Task: estimate the vdW-DF-cx result for CaPbGe2Cl14 (P-31c).
Answer: unit-cell volume (Z = 2) 1188 Å³ and volume per atom 32.99 Å³

Task: estimate the SevenNet-0 (machine-learned potential) result for orthorhombic C2Ge3Si3 (Pmm2, orthorhombic) (remark: doubtful: it relaxed to a cell whose proportions differ from the given one's by over 8%).
Answer: cell volume 126.3 Å³ and number of formula units Z 1

Q: What does r²SCAN give for trigonal LiScSe2 (P-3m1, trigonal)?
A: The unit cell volume (Z = 2) is 180.9 Å³.

Task: estimate the r²SCAN result for trigonal Ge3Si (P-3m1, trigonal).
Answer: unit-cell volume 176.8 Å³, number of formula units Z 2 and volume per atom 22.10 Å³

Task: estimate the HSE06 result for monoclinic Cd4MgSe5 (Cm, monoclinic).
Answer: unit cell volume 568.8 Å³, number of formula units Z 2 and volume per atom 28.44 Å³

Task: estimate the PBEsol result for FeNi2 (Cmcm).
Answer: conventional cell volume 127.8 Å³ and number of atoms in the cell 12

Task: estimate the LDA result for dhcp palladium.
Answer: unit cell volume 56.86 Å³, number of atoms in the cell 4 and volume per atom 14.21 Å³

Task: estimate the PET-MAD-S 1.6 (machine-learned potential) result for tetragonal AlB2P3 (I-4m2, tetragonal).
Answer: unit cell volume 171.0 Å³, number of atoms in the cell 12 and volume per atom 14.25 Å³

Q: What does PET-MAD-S 1.6 (machine-learned potential) give for hcp Ta (P63/mmc)?
A: The conventional cell volume (2 atoms) is 37.01 Å³.

Task: estimate the PBEsol result for tetragonal Ba2Fe3O8Y (P4/mmm, tetragonal).
Answer: cell volume 169.2 Å³ and number of atoms in the cell 14

Q: What does r2SCAN+rVV10 give for La3Dy3Cu2Si2S14 (P3)?
A: The volume of the conventional unit cell is 504.5 Å³ and the number of atoms in the cell is 24.

Q: What does r²SCAN give for L21 Co2GeMn?
A: The conventional cell volume (Z = 4) is 183.8 Å³ and the volume per atom is 11.48 Å³.

Task: estimate the HISS+SOC result for hexagonal Ga2LaRh3 (P6/mmm, hexagonal).
Answer: cell volume 103.7 Å³ and number of formula units Z 1

Q: What does r2SCAN+rVV10 give for tetragonal AsBe (P4/nmm, tetragonal)?
A: The unit cell volume (Z = 2) is 68.08 Å³ and the volume per atom is 17.02 Å³.

Task: estimate the MACE-MPA-0 (machine-learned potential) result for Mn2CoAl (P4mm).
Answer: cell volume V (4 atoms) 45.90 Å³

Q: What does PBEsol give for rock-salt cadmium oxide?
A: The unit cell volume (Z = 4) is 103.2 Å³ and the volume per atom is 12.90 Å³.

Q: What does SevenNet-0 (machine-learned potential) give for orthorhombic GeSiTiZr (Pmm2, orthorhombic)?
A: The cell volume V is 136.4 Å³ and the number of atoms in the cell is 8.

Q: What does r²SCAN give for cubic beryllium telluride (F-43m, cubic)?
A: The unit cell volume (Z = 4) is 181.1 Å³.

Q: What does SevenNet-0 (machine-learned potential) give for monoclinic FeNi6Pt2 (C2/m, monoclinic)?
A: The unit cell volume is 218.7 Å³ and the number of formula units Z is 2.

Task: estimate the HSE06 result for orthorhombic O5PbTi2 (Pmmn, orthorhombic).
Answer: volume of the conventional unit cell (Z = 2) 227.2 Å³ and volume per atom 14.20 Å³

Q: What does r²SCAN give for Y2Zn5Ga3 (Ibam)?
A: The cell volume V is 712.8 Å³ and the number of atoms in the cell is 40.

Task: estimate the r2SCAN+rVV10 result for tetragonal InNaSe4Sn (I-4, tetragonal).
Answer: volume of the unit cell (14 atoms) 429.2 Å³

Q: What does HSE06 give for trigonal CaHInSi (P3m1, trigonal)?
A: The cell volume (Z = 1) is 79.80 Å³.

Task: estimate the PET-OMAD-S+D3(BJ) (machine-learned potential) result for monoclinic AlGaIn2Se3Te (Cm, monoclinic).
Answer: cell volume 423.2 Å³ and number of atoms in the cell 16

Task: estimate the LDA result for 3C-gallium phosphide.
Answer: volume of the unit cell (8 atoms) 160.6 Å³

Task: estimate the MACE-MPA-0 (machine-learned potential) result for cubic CaSiO3 perovskite (Pm-3m).
Answer: volume of the conventional unit cell (5 atoms) 46.76 Å³ and volume per atom 9.351 Å³

Task: estimate the r2SCAN-L result for Ga2SiSe (Fdd2).
Answer: volume of the conventional unit cell 746.2 Å³ and number of atoms in the cell 32

Task: estimate the r²SCAN result for SrCd(SO4)2 (P-3).
Answer: volume of the conventional unit cell 164.5 Å³, number of formula units Z 1 and volume per atom 13.71 Å³

Q: What does LDA give for TiIrCuIn (F-43m)?
A: The cell volume V (Z = 4) is 237.0 Å³.

Q: What does r²SCAN give for tetragonal Ba2BrInO3 (P4/nmm, tetragonal)?
A: The unit cell volume (14 atoms) is 283.4 Å³ and the volume per atom is 20.24 Å³.

Task: estimate the SevenNet-l3i5 (machine-learned potential) result for pyrochlore gadolinium stannate.
Answer: conventional cell volume 1185 Å³ and number of atoms in the cell 88

Q: What does r²SCAN give for orthorhombic Ni3Pd2Sb3Sr (Cmcm, orthorhombic)?
A: The unit cell volume is 690.1 Å³ and the number of formula units Z is 4.